Computed values

| compound | space group | system | method | remark | result |
|---|---|---|---|---|---|
| Si9O2N6 | P21 | neutral N-site vacancy, N-rich | r2SCAN | - | E_f 5.1 eV |
| Gd2W4O15 | P21/c | - | r2SCAN+U | the magnetic order is undecided | magnetic moment per atom 0.0 Bohr magnetons per atom |
| melt-quenched amorphous Al0.67Hf0.17La0.16O1.585 | - | - | r2SCAN+rVV10 | a learned potential made the glass | average Al Born effective charge Z* 2.78 e; average Hf Born effective charge Z* 4.63 e; average La Born effective charge Z* 4.04 e; average O Born effective charge Z* -2.07 e |
| AuInSe2 | I-42m | gap: G0W0, wavelength: 248, thickness: 500 | G₀W₀@r2SCAN | - | calculated target G0W0 bandgap for the scissors-shifted spectrum 2.59 eV |
| Ca3Ta2O8 | I41/a | - | r2SCAN | - | formation energy relative to the convex hull 25 meV atom⁻¹; crystal binding energy relative to isolated atoms 6.76 eV per atom; theoretical density 5.93 g/cm³; spin-orbit-corrected formation energy per atom -3.309 eV per atom |
| RuIr2NiAl4 | P4mm | - | HSE06 | doubtful: it includes the strain energy of another functional's geometry | formation energy -1.0 eV per atom |
| In2O3 | - | Cu migration by the interstitial mechanism, bixbyite, charge +2, unpaired electrons: 1 | HSE06 | this method missed its lab check | barrier to long-range migration in 3D 0.27 eV |
| Mn3GaN | P4/mmm | - | optB88-vdW | not the ground state | magnetic moment per atom 0.0 Bohr magnetons per atom |
| BiPd2Te3 | P-3m1 | - | r2SCAN+rVV10 | - | bulk modulus K 62 GPa |
| C15H19NO3S | P-1 | - | r2SCAN+rVV10 | - | me* (DOS) 6.5 mₑ; conduction band effective density of states Nc at 300 K 4.2e+20 per cm³; energy of the next conduction band above the lowest one 0.00 eV; hole effective mass mh* 8.9 mₑ; hole DOS effective mass 7.8 mₑ; VB effective density of states at 300 K 5.5e+20 per cm³ |
| BaMnF4 | Cmc21 | - | r2SCAN+SOC | - | magnetocrystalline anisotropy coefficient 0.0031 MJ/m³; MAE 0.0019 meV per magnetic atom |
| orthorhombic-I ZrO2 | Pbca | Zr-site vacancy | r2SCAN with HSE06 band edges | further charges may be stable | 0–0 transition energy for electron capture starting from charge state -1 3.41 eV; Franck–Condon shift for electron capture at charge -1 1.36 eV; average vibrational quantum for electron capture by a centre of charge -1 80 meV; lower bound on the Huang–Rhys factor S for electron capture in charge state -1 17.0; classical barrier for nonradiative electron capture in the -1 charge state 0.77 eV; peak emission energy Eem for electron capture at charge -1 (if radiative) 2.04 eV |
| C12H16N2O5S | P-1 | - | HSE06 | - | calculated minimum direct energy gap 4.56 eV; calculated E_gap with SO coupling 4.56 eV |
| Ga2AlB2N5 | R3m | - | HSE06 | - | calculated Eg 3.7 eV |
| In2Ga2P3As | Cmm2 | - | PBEsol | - | lowest optical phonon frequency at Γ (imaginary shown as negative) 61.35 cm⁻¹; average lattice thermal conductivity at 300 K 27.67 W/mK; direction-averaged lattice contribution to the thermal conductivity at 300 K with every element isotopically pure 27.99 W/mK |
| Hf6InBi | Pm-3 | - | r2SCAN | - | site-resolved magnetic moment (Hf) 0.07 μB |